Computed values

- CuAlSb4O12 (P2/m): PBE unit cell volume (Z = 1) 212.1 Å³
- rhombohedral In (indium) (R-3m): PBE cell volume (hexagonal axes, 3 atoms) 82.65 Å³
- CdHCl (P21/c): r2SCAN unit cell volume (Z = 4) 251.2 Å³
- tetragonal Sc4AsSe3 (I4/mmm): r2SCAN unit cell volume (Z = 2) 326.7 Å³
- Cu3MnCr8Se16 (R3m): r2SCAN unit cell volume (hexagonal axes, 84 atoms) 1709 Å³
- anatase TiO2 (I41/amd): r2SCAN unit cell volume (12 atoms) 136.8 Å³
- cubic NbRh3 (Pm-3m): revTPSS unit cell volume (Z = 1) 57.12 Å³
- orthorhombic Pt2NiSb2 (Ibam): PBE conventional cell volume (Z = 4) 363.0 Å³, volume per atom 18.15 Å³